Q: What does r2SCAN+rVV10 give for Ba3Cu2Zn2As4 (space group P-3m1) (at 300 K)?
A: The third-order force as a percentage of the second-order force for classical thermal displacements is 23, the percentage share of four-phonon interactions in the scattering of heat-conducting phonons is 6 and the percentage contribution of tunneling to thermal conductivity is 4.

Q: What does r²SCAN give for monoclinic AuBaNpO6 (space group C2)?
A: The me* is 33.00 m0.

Task: estimate the r²SCAN result for tetragonal Ag2MgS4Sn (space group I-4).
Answer: rms atomic displacement of silver per Cartesian direction at 0 K 0.057 angstrom, rms atomic displacement of magnesium per Cartesian direction at 0 K 0.062 angstrom, rms atomic displacement of tin per Cartesian direction at 0 K 0.040 angstrom and rms atomic displacement of sulfur per Cartesian direction at 0 K 0.056 angstrom

Task: estimate the HSE result for rock-salt PbPo.
Answer: theoretical Eg (direct) 0.680 eV

Task: estimate the r2SCAN + spin-orbit coupling result for holes in monoclinic Cu2HgS2Se2Si (space group C2) (remark: The undoped crystal's own electrons and holes change the coefficient by 10 μV/K or more up to 10¹⁸ per cm³ at 600 K and up to 10¹⁹ at 900 K, and the second set's often at heavier doping and lower temperature too. Those values, of which some even have their sign reversed, hang on the gap, and on giving electrons and holes the same relaxation time. r2SCAN usually makes a gap too narrow. HSE06 gives these bands a gap of 1.19 eV).
Answer: maximum S²σ/τ at 300 K 22 ×10¹⁰ W/(m K² s), maximum S²σ/τ at 600 K 56 ×10¹⁰ W/(m K² s) and maximum S²σ/τ at 900 K 76 ×10¹⁰ W/(m K² s)

Q: What does r2SCAN shifted to the HSE06 gap + spin-orbit coupling give for Bi3O4At (space group P4/mmm)?
A: The theoretical onset energy in excess of the band gap Eg is 0.07 eV, the direct-transition absorption onset at α = 10 × 10⁴ cm⁻¹ is 2.31 eV, the α at 589 nm (direct transitions only) is 7.8 per μm and the ideal PCE at 0.5 μm absorber thickness (direct transitions only) is 21.5 %.

Task: estimate the r2SCAN-L result for Ge3S4Te2 (space group P3m1) (+1% biaxial strain in the (0001) plane).
Answer: theoretical bandgap energy 0.00 eV

Task: estimate the r²SCAN result for orthorhombic LiMnS4Sn (space group Imma).
Answer: quadrupole asymmetry parameter for tin 0.26

Task: estimate the HSE result for monoclinic CaLi2Te4Th (space group P2/m).
Answer: formation energy per atom -1.41 eV/atom

Q: What does HSE give for tetragonal Cd2MgSe4Zn (space group I-42m)?
A: The theoretical bandgap energy is 2.19 eV.

Task: estimate the r²SCAN result for cubic BMgO3Rb (space group P2_13).
Answer: powder SHG coefficient 0.23 pm/V, maximum second-order NLO coefficient d for co-polarized fundamental and SH waves 0.31 pm/V, optical index n 1.571 and Miller coefficient 0.071 pm/V

Q: What does PBEsol + spin-orbit coupling give for hexagonal AlSn3Zr5 (space group P6_3/mcm)?
A: The Drude plasma frequency in the a direction is 1.8 eV and the c-axis plasma frequency is 3.9 eV.